Calculated properties

According to r2SCAN meta-GGA, Rb₂AgFeF₆ (No. 225) has a crystallographic density Dx of 4.59 g/cc, an E_compound − E_competing phases of -18 meV per atom and an E_coh of 4.00 eV/atom.
According to DFT-LDA, CdZnCl2Br2 (Cm) has a volume of 24 Å^3/atom.
At the r2SCAN meta-GGA level, NaGdTiO4 (P4/nmm) shows a largest site-resolved magnetic moment of 6.84 μ_B, a magnetic polarization J of 0.00 T and an energetic preference for ferromagnetism over the lowest-lying alternative ordering of -2 meV per magnetic atom.
At the HSE06 hybrid DFT level, BaCoMnOSe2 (P21/m) shows a theoretical min. direct gap of 3.35 eV.
According to r2SCAN meta-GGA, Sr₂SnB₆S₁₂ (No. 148) has a volume of 22 Å^3/atom.
According to DFT (PBE), rubidium chlorate (RbClO₃) (No. 217) has an E_f of -0.7 eV/atom. When RbClO3 (R3m) is measured, the formation enthalpy is -392.4 kJ/mol, or -0.8134 eV/atom (298 K).
At the r2SCAN+rVV10 level, Rb₂BeTiO₄ (No. 9) shows a volume of 15 Å^3/atom.
At the r2SCAN, of the electrons alone, at long wavelengths level, LiPaN₂ (No. 141) shows a RI of 2.741 and a double refraction of 0.042.
According to r2SCAN meta-GGA, NaH (F-43m) has a piezoelectric d coefficient for hydrostatic loading of 0.0 pC/N, a maximum shear-mode piezoelectric charge coefficient of 27.8 pC/N and a maximum thickness-shear electromechanical coupling coefficient k² of 17.4 %.
At the r2SCAN meta-GGA level, Rh₂FeGa (No. 225) shows a largest site-resolved magnetic moment of 3.42 μ_B, a magnetic polarization J of 0.97 T, a spin polarization ratio at the Fermi energy (absolute value) of 76 % and an energetic preference for ferromagnetism over the lowest-lying alternative ordering of 38.4 meV per magnetic atom.
At the r2SCAN meta-GGA level, TlSnSbSe₃ (No. 173) shows a crystallographic density Dx of 5.89 g/cc, an E_compound − E_competing phases of 35 meV per atom and an E_coh of 2.96 eV/atom.
According to r2SCAN meta-GGA, barium hexagallate (BaGa₁₂O₁₉) (No. 186) has an E_f of -2.2 eV/atom.